Simulation summary

Task: estimate the r2SCAN, from the optical spectrum result for Sc3AsTe2 (R-3m).
Answer: plasma energy of the free electrons 3.39 eV

Task: estimate the r2SCAN+rVV10, from the optical spectrum result for hexagonal ZrCu2Zn3 (#191).
Answer: plasma energy of the free electrons 4.59 eV

Q: What does r2SCAN, from the optical spectrum give for hexagonal U2Co3Si (#194)?
A: The plasma energy of the free electrons is 2.96 eV.